Computed values

Task: estimate the DFT-r2SCAN result for Ti5N4 [I4/mmm].
Answer: net magnetic moment 0.00 μB per formula unit

Task: estimate the DFT-r2SCAN result for OsNpB₄ [Cmmm].
Answer: total spin moment per formula unit 0.00 μB

Q: What does r2SCAN+rVV10 give for SrCa(O2)2 [I41/amd]?
A: The magnetic moment is 0.00 μB per formula unit.

Task: estimate the DFT-PBEsol result for Ni8N [Fm-3m].
Answer: net magnetic moment 2.31 μB/formula unit

Q: What does PBE+rVV10L give for BiMn₂Cl [P-6m2]?
A: The net magnetic moment is 0.00 μB per formula unit.

Task: estimate the DFT-PBE result for Ta₃Hf₂FeO₁₂ [I-4m2].
Answer: magnetic moment per formula unit 3.90 μB

Q: What does r2SCAN+rVV10 give for Sn2WO7 [P1]?
A: The total spin moment is 0.00 μB/formula unit.

Task: estimate the r2SCAN+U result for AlIn₂FeO₆ [Pmmn].
Answer: total magnetic moment per formula unit 0.00 μB